Simulation summary

We ran r²SCAN on Ru4Ir5 [I4/mmm] and found that its total spin moment per formula unit is 0.00 μB.

When orthorhombic strontium hafnium oxide [Pnma] is calculated with r²SCAN, the total spin moment per formula unit is 0.00 μB.

When Ba4La2Cu6O13 [Fmmm] is calculated with r2SCAN+U, the total spin moment per formula unit is 0.00 μB.

We ran r²SCAN on GeF3 [Pm-3m] and found that its total spin moment per formula unit is 0.00 μB.

When BaZr2RuGe [P4/nmm] is calculated with PBEsol, the total spin moment per formula unit is 0.00 μB.

When Li3VO4 (trilithium vanadate) [P-43m] is calculated with r2SCAN+U, the total spin moment per formula unit is 0.00 μB.

When GaGeSe [R-3m] is calculated with optB86b-vdW, the total spin moment per formula unit is 0.00 μB.

We ran r2SCAN+rVV10 on SmTaB4 [P6/mmm] (remark: 4f moments left out) and found that its total spin moment per formula unit is 0.00 μB.